Computed values

Crystal & Space group & Functional & Absorption cross section per particle volume (C_abs/V) for a small sphere immersed in water, 400 to 700 nm [μm²/μm³] & Absorption cross section per particle volume (C_abs/V) for a small sphere immersed in water, 700 to 1350 nm [μm²/μm³] \\
\hline
YPd4CuSn2 & R-3m & DFT-r2SCAN & 24 & 5.5 \\
YNi2Sn3 & I4/mmm & DFT-r2SCAN & 15 & 7.0 \\
La2Au4InSi3 & P-4m2 & DFT-r2SCAN & 14 & 6.8 \\
ScMg2CBi & P4/mmm & DFT-r2SCAN & 12 & 2.9 \\
Ni2CuIn & I4/mmm & DFT-r2SCAN & 22 & 5.5 \\
Ti2PtAu & P4/mmm & DFT-r2SCAN & 17 & 5.7 \\
ZrNbCo & Fddd & DFT-r2SCAN & 12 & 3.5 \\
CaLa3Ru & Pmmm & DFT-r2SCAN & 20 & 6.1 \\
La3YBi4 & Cmmm & r2SCAN+rVV10 & 11 & 4.5 \\
Y4AgSe2S & P2/m & DFT-r2SCAN & 30 & 9.5 \\
Zr5AgSb3 & P6_3/mcm & DFT-r2SCAN & 16 & 5.4 \\
Au9Zn4 & I4/m & DFT-r2SCAN & 25 & 1.5 \\
MgZr4Zn5 & P4/mmm & DFT-r2SCAN & 14 & 4.3 \\
SrCaZn3 & Cmcm & DFT-r2SCAN & 40 & 4.9 \\
Rh2CrGa & Fm-3m & DFT-r2SCAN & 13 & 3.0 \\
Y5BTe4 & I4 & r2SCAN+rVV10 & 12 & 11 \\
CaAg2 & Cmcm & DFT-r2SCAN & 46 & 3.9 \\
Co3Ga & I4/mmm & DFT-r2SCAN & 21 & 4.5 \\
Sc6As3P2Te & C2/m & DFT-r2SCAN & 11 & 4.6 \\
TaV2W2 & R-3m & DFT-r2SCAN & 12 & 4.2 \\
Ti12Nb6Ir & R-3 & DFT-r2SCAN & 11 & 3.1 \\
Bi2ZnF11 & Ibam & DFT-r2SCAN & 5.7 & 17 \\
LaSc5Al4 & P4/mmm & DFT-r2SCAN & 15 & 4.0 \\
Zr6RhSn2 & P-62m & DFT-r2SCAN & 16 & 5.0 \\